[r2SCAN+rVV10] NaPb2LaS4 (space group I4/mmm): vibrational contribution to the entropy at 50 K = 48.0 J/(mol K), vibrational contribution to the entropy at 100 K = 124.8 J/(mol K), vibrational contribution to the entropy at 200 K = 239.2 J/(mol K), vibrational contribution to the entropy at 298 K = 314.4 J/(mol K), vibrational contribution to the entropy at 600 K = 450.4 J/(mol K), vibrational contribution to the entropy at 1000 K = 551.2 J/(mol K)
[DFT-r2SCAN] orthorhombic HgNiO (mercury nickel oxide) (space group Cmmm): energy above the convex hull = 307 meV/atom, cohesive energy per atom = 3.12 eV per atom, electronic density of states at the Fermi level N(EF) = 0.37 per eV per atom, bare linear specific-heat coefficient γb = 2.58 mJ/(mol K²), crystallographic density Dx = 10.01 g cm⁻³, formation enthalpy with spin-orbit coupling = -0.480 eV per atom
[DFT-r2SCAN] rhombohedral intermetallic BaRh2IrGa4 (space group R-3m): energy above the convex hull = 94 meV/atom, cohesive energy per atom = 4.52 eV per atom, electronic density of states at the Fermi level N(EF) = 0.41 per eV per atom, bare linear specific-heat coefficient γb = 7.84 mJ/(mol K²), crystallographic density Dx = 8.98 g cm⁻³, formation enthalpy with spin-orbit coupling = -0.588 eV per atom
[DFT-r2SCAN] orthorhombic Na3Cu4S4 (sodium copper sulfide) (space group Pbam): energy above the convex hull = 0.0 meV/atom, cohesive energy per atom = 3.54 eV per atom, electronic density of states at the Fermi level N(EF) = 0.29 per eV per atom, bare linear specific-heat coefficient γb = 7.6 mJ/(mol K²), crystallographic density Dx = 3.88 g cm⁻³
[DFT-r2SCAN] orthorhombic intermetallic CaMg4Zn2 (space group Cmmm): energy above the convex hull = 15 meV/atom, cohesive energy per atom = 1.82 eV per atom, electronic density of states at the Fermi level N(EF) = 0.44 per eV per atom, bare linear specific-heat coefficient γb = 7.28 mJ/(mol K²), crystallographic density Dx = 2.84 g cm⁻³
[DFT-r2SCAN] Au5Sn with 2/20 of the Au sublattice occupied by Pd and 1/4 of the Sn sublattice by Zn: relative formation volume = -3.77 %, heat of formation = -0.0959 eV/atom, energy above the convex hull of competing phases = 0.0411 eV/atom
[PET-OMAD-S (machine-learned potential)] tetragonal LuBiV2O8 (lutetium bismuth vanadium oxide) (space group I-4m2): direction-averaged CLTE at room temperature = 13.61 ×10⁻⁶ K⁻¹, basal-plane linear expansion coefficient α⊥ at room temperature = 14.83 ×10⁻⁶ K⁻¹, linear thermal expansion coefficient parallel to the c axis at room temperature = 11.17 ×10⁻⁶ K⁻¹, Gruneisen gamma at room temperature = 2.070, Cp(300 K) = 238.2 J/(mol K), 298.15 K entropy = 280.7 J/(mol K)
[r2SCAN+rVV10] monoclinic SrNb4Se8 (strontium niobium selenide) (space group C2/m): energy above the convex hull = 76 meV/atom, cohesive energy per atom = 5.07 eV per atom, electronic density of states at the Fermi level N(EF) = 0.07 per eV per atom, bare linear specific-heat coefficient γb = 2.1 mJ/(mol K²), crystallographic density Dx = 5.49 g cm⁻³
[DFT-r2SCAN] monoclinic La2Pd3Ge2 (lanthanum palladium germanide) (space group C2/m): energy above the convex hull = 88 meV/atom, cohesive energy per atom = 4.86 eV per atom, electronic density of states at the Fermi level N(EF) = 0.43 per eV per atom, bare linear specific-heat coefficient γb = 7.07 mJ/(mol K²), crystallographic density Dx = 8.51 g cm⁻³
[DFT-r2SCAN] orthorhombic intermetallic TiMnAl2 (space group Cmcm): energy above the convex hull = 149 meV/atom, cohesive energy per atom = 4.02 eV per atom, electronic density of states at the Fermi level N(EF) = 0.32 per eV per atom, bare linear specific-heat coefficient γb = 2.96 mJ/(mol K²), crystallographic density Dx = 4.15 g cm⁻³
[PBEsol+DMFT] HfCoSi (space group Pnma), (001) surface, 7.0 Å film: electronic specific heat coefficient Cel/T = 9.432 mJ/(mol K²)
[DFT-r2SCAN] La2RhPt3Si4 (space group P-4m2): energy above the convex hull = 0.0 meV/atom, cohesive energy per atom = 6.09 eV per atom, electronic density of states at the Fermi level N(EF) = 0.49 per eV per atom, bare linear specific-heat coefficient γb = 11.5 mJ/(mol K²), crystallographic density Dx = 9.92 g cm⁻³, formation enthalpy with spin-orbit coupling = -1.180 eV per atom